Calculated properties

titanium lead silicide (Ti10PbSi) (space group C2/m) by DFT (r2SCAN) -> mean distance from Si to its 12 nearest neighbours 2.899 Å, mean distance from Pb to its 12 nearest neighbours 2.938 Å